[r2SCAN meta-GGA] triclinic FeEu2N3 (P-1): magnetisation = 2.21 T, spin polarisation at Fermi level = 99 %